Computed values

HSE06+SOC run on triclinic Na₄P₄O₁₂·4H₂O (space group P1̄), p-type conduction (remark: The holes are so heavy that they may hop rather than move in bands, which the calculation assumes) finished: Seebeck coefficient (1e+18 cm⁻³ doping, 600 K) = 783 uV/K, Seebeck coefficient (1e+19 cm⁻³ doping, 600 K) = 585 uV/K, Seebeck coefficient (1e+20 cm⁻³ doping, 600 K) = 386 uV/K, Seebeck coefficient (1e+21 cm⁻³ doping, 600 K) = 186 uV/K
r2SCAN+U run on Ca2CoTiO6 (space group P21/c) finished: bulk elastic modulus = 191 GPa
r2SCAN+rVV10 with HSE06 band edges run on TeO₂(101) [P4₁2₁2]/SiO₂(101) [I4̄2d] heterojunction finished: VBO (TeO₂ − SiO₂) = 2.32 eV, CBO (TeO₂ − SiO₂) = -1.38 eV
DFT (r2SCAN) run on cubic NpMn₂ intermetallic (space group Fd3̄m) finished: shear modulus = 41.6 GPa, Young's modulus (Y) = 103 GPa, ν = 0.24, mass per unit volume = 11.1 g/cm3, bulk modulus under hydrostatic loading = 66.8 GPa, elastic anisotropy (universal index) = 0.20
DFT (r2SCAN) run on tetragonal MnFe₅CoNi₅ intermetallic (space group P4mm), point defect Cr(Fe) (site 4 of 5), 20% Cr finished: DOS near EF (about ±0.4 eV) = 0.722 states/eV per atom, spin polarization near EF = -35.95 %, total magnetic moment per cell = 20.18 μB, maximum spin magnetic moment on a single atom = 3.616 μB
DFT (r2SCAN) run on cubic ScTiCo₄ intermetallic (space group F4̄3m) finished: bulk elastic modulus = 156 GPa
DFT (r2SCAN) run on η-carbide-type Zr₄Pd₂O finished: electric field gradient Vzz at O = 0.61 ×10²¹ V/m², O quadrupolar asymmetry parameter ηQ = 0.00, absolute value of the nuclear quadrupole coupling constant of oxygen = 0.379 MHz, highest-frequency O NQR line = 0.114 MHz
hybrid DFT (HSE06) run on triclinic Pb₇S₂Se₂Te₃ (space group P1̄), point defect Se(Te)× (site 2 of 2), 28-atom cell finished: calculated maximum gap around the Fermi energy = 0.938 eV, calculated energy gap between occupied and unoccupied states = 0.938 eV